- ScNbO4 (scandium niobium oxide) (space group Pnc2): r2SCAN mean phonon frequency ⟨ω⟩ for Sc atoms 268 1/cm, mean phonon frequency ⟨ω⟩ for Nb atoms 252 1/cm, mean phonon frequency ⟨ω⟩ for O atoms 440 1/cm
- RuOF3 (space group P212121): r2SCAN mean phonon frequency ⟨ω⟩ for Ru atoms 286 1/cm, mean phonon frequency ⟨ω⟩ for O atoms 494 1/cm, mean phonon frequency ⟨ω⟩ for F atoms 336 1/cm
- Y5Nb2O12 (yttrium niobium oxide) (space group C2/m): r2SCAN mean phonon frequency ⟨ω⟩ for Y atoms 186 1/cm, mean phonon frequency ⟨ω⟩ for Nb atoms 235 1/cm, mean phonon frequency ⟨ω⟩ for O atoms 416 1/cm
- AgReO4 (space group I41/a): r2SCAN mean phonon frequency ⟨ω⟩ for Ag atoms 74 1/cm, mean phonon frequency ⟨ω⟩ for Re atoms 189 1/cm, mean phonon frequency ⟨ω⟩ for O atoms 454 1/cm
- ScHf6N8 (scandium hafnium nitride) (space group Fm-3m): r2SCAN mean phonon frequency ⟨ω⟩ for Sc atoms 333 1/cm, mean phonon frequency ⟨ω⟩ for Hf atoms 146 1/cm, mean phonon frequency ⟨ω⟩ for N atoms 506 1/cm
- KAuS (space group Cmcm): r2SCAN+rVV10 mean phonon frequency ⟨ω⟩ for K atoms 111 1/cm, mean phonon frequency ⟨ω⟩ for Au atoms 74 1/cm, mean phonon frequency ⟨ω⟩ for S atoms 245 1/cm
- O3-NaCrO2 (space group R-3m): r2SCAN+U mean phonon frequency ⟨ω⟩ for Na atoms 241 1/cm, mean phonon frequency ⟨ω⟩ for Cr atoms 316 1/cm, mean phonon frequency ⟨ω⟩ for O atoms 465 1/cm
- BaAl2S4 (space group Cccm): r2SCAN+rVV10 mean phonon frequency ⟨ω⟩ for Ba atoms 83 1/cm, mean phonon frequency ⟨ω⟩ for Al atoms 335 1/cm, mean phonon frequency ⟨ω⟩ for S atoms 246 1/cm
- Mg6Cu16Si7 (space group Fm-3m): r2SCAN mean phonon frequency ⟨ω⟩ for Mg atoms 212 1/cm, mean phonon frequency ⟨ω⟩ for Cu atoms 154 1/cm, mean phonon frequency ⟨ω⟩ for Si atoms 289 1/cm
- ZnNiMnF6 (zinc nickel manganese fluoride) (space group P-31c): r2SCAN+U mean phonon frequency ⟨ω⟩ for Zn atoms 192 1/cm, mean phonon frequency ⟨ω⟩ for Ni atoms 237 1/cm, mean phonon frequency ⟨ω⟩ for Mn atoms 194 1/cm, mean phonon frequency ⟨ω⟩ for F atoms 292 1/cm
- Ba2MgAs2 (barium magnesium arsenide) (space group Cmc21): r2SCAN+rVV10 mean phonon frequency ⟨ω⟩ for Ba atoms 86 1/cm, mean phonon frequency ⟨ω⟩ for Mg atoms 215 1/cm, mean phonon frequency ⟨ω⟩ for As atoms 129 1/cm
- ordered InSb0.5As0.5 (space group I-42d): r2SCAN+rVV10 mean phonon frequency ⟨ω⟩ for In atoms 117 1/cm, mean phonon frequency ⟨ω⟩ for Sb atoms 125 1/cm, mean phonon frequency ⟨ω⟩ for As atoms 169 1/cm